DFT results

| crystal | symmetry | case | method | cost of the cheapest exchange of two atoms by a learned potential, in cells that it relaxed and DFT didn't [eV] | height of the lowest other order in the smallest cells, or in any if it lies clearly below the crystal, by a learned potential, in cells that it relaxed and DFT didn't [meV per atom] |
|---|---|---|---|---|---|
| stannite CZGeS | I4̄2m | pair: Cu Zn | a learned potential | 0.29 | -6 |